PET-OMat-S (machine-learned potential) run on Cs2N3Br (No. 127) finished: conventional cell volume = 349.6 Å³, number of atoms in the cell = 12
PET-OMat-S+D3(BJ) (machine-learned potential) run on GaAl5Se6 (No. 8) finished: unit cell volume (Z = 2) = 590.3 Å³, volume per atom = 24.60 Å³